* cubic La5Ru3Al2 (space group I213): DFT (r2SCAN) (remark: without LO-TO splitting) highest Γ-point phonon frequency 273 cm^-1